- orthorhombic Ga₂SrSe₂S₂ (Cccm, No. 66): r2SCAN+rVV10 cell volume V 701.4 Å³, number of formula units Z 4
- Cu3Co2Ni3 (P-4m2): GGA-PBEsol cell volume V (8 atoms) 86.30 Å³, volume per atom 10.79 Å³